According to MACE-MPA-0+D3(BJ) (machine-learned potential), Mo4S7Se (space group Cm) has a unit cell volume (24 atoms) of 432.8 Å³ and a volume per atom of 18.04 Å³.
At the r²SCAN level, AgCo4MnSe8 (space group F-43m) shows a unit cell volume of 1061 Å³ and a number of atoms in the cell of 56.
At the PBE level, B2 TiRu (space group Pm-3m) shows a unit cell volume (2 atoms) of 29.21 Å³.
According to vdW-DF-cx, Sn2Pb3Se2Te3 (space group R3m) has a unit cell volume (hexagonal axes, Z = 3) of 921.6 Å³.
At the PBEsol level, RuNi3Co2 (space group P3m1) shows a unit cell volume (6 atoms) of 66.03 Å³ and a volume per atom of 11.00 Å³.
According to rev-vdW-DF2, Al3B5N8 (space group Pmm2) has a unit cell volume of 164.2 Å³ and a number of formula units Z of 1.
At the HSE06 level, Sn2MoO6 (space group P42/mnm) shows a unit cell volume (18 atoms) of 212.6 Å³.
At the PBEsol level, Ba2Mn2Sb2O (space group P63/mmc) (remark: not the ground state) shows a unit cell volume (14 atoms) of 366.6 Å³.
According to r²SCAN, Ca3CdS4 (space group P4/mmm) has a unit cell volume (Z = 1) of 179.3 Å³.
At the rVV10 level, cuprostibite (Cu2Sb) shows a unit cell volume (Z = 2) of 103.4 Å³.
According to OFR2, MnCrB2 (space group Amm2) has a unit cell volume (8 atoms) of 65.76 Å³.
At the PET-OMAD-S (machine-learned potential) level, Sn2SSe (space group R-3m) shows a unit cell volume (hexagonal axes, 12 atoms) of 299.2 Å³ and a volume per atom of 24.93 Å³.
According to MACE-MPA-0 (a learned potential that was trained on PBE), at its own relaxed structure and not DFT's, B2 TiNi (space group Pm-3m) has a unit cell volume of 27.44 Å³ and a number of atoms in the cell of 2.
According to PBEsol, ZrMoIr2Si2 (space group Pmc21) has a unit cell volume (12 atoms) of 177.6 Å³.
According to PET-OMAD-S (machine-learned potential), hcp Y has a unit cell volume (2 atoms) of 62.65 Å³.
At the optB86b-vdW level, LiAl5 (space group Cmcm) shows a unit cell volume (Z = 4) of 395.5 Å³ and a volume per atom of 16.48 Å³.